Computed values

| compound | symmetry | theory | result |
|---|---|---|---|
| TlInCl4Br2 | P1 | SCAN+rVV10 | unit-cell volume (Z = 1) 229.8 Å³ |
| Mg3P2 | Pn-3m | DFT-PBE | unit-cell volume (Z = 2) 218.9 Å³ |